DFT results

Formula; Space group; Method; Result
LiRbS; P4/nmm; PBEsol+D3(BJ); conventional cell volume (6 atoms) 128.6 Å³
GaRh₆Co; C2/m; r²SCAN; "conventional cell volume 215.5 Å³; number of formula units Z 2"
H₂TeO₄; P2₁2₁2₁; r²SCAN+D3(BJ); "conventional cell volume 306.6 Å³; number of formula units Z 4"
Li3CuCr2F12; P-3; PBE+U; "conventional cell volume 197.5 Å³; number of atoms in the cell 18"
Sr23AgZr4O32; Cmmm; PBE0; "conventional cell volume 2064 Å³; number of formula units Z 2"
GaIr₂Sr₂Ge; P4mm; BEEF-vdW; "conventional cell volume (Z = 1) 143.4 Å³; volume per atom 23.89 Å³"
ZnPbSn2P3Sb; P1; BEEF-vdW; "conventional cell volume 230.3 Å³; number of atoms in the cell 8"
HgZn₃S₃Se; Amm2; PBEsol; conventional cell volume (16 atoms) 342.5 Å³
TiNaS₂; R3̄m; PET-OMAD-S (machine-learned potential); "conventional cell volume (hexagonal axes) 210.5 Å³; number of formula units Z 3"
orthorhombic SiSe₂; -; r²SCAN+D3(BJ); conventional cell volume (Z = 4) 335.6 Å³
Mg2CdZn2S5; I-4m2; r²SCAN+rVV10; "conventional cell volume 432.6 Å³; number of atoms in the cell 20; volume per atom 21.63 Å³"
CuCN; P6mm; r²SCAN+D3(BJ); conventional cell volume (Z = 1) 44.16 Å³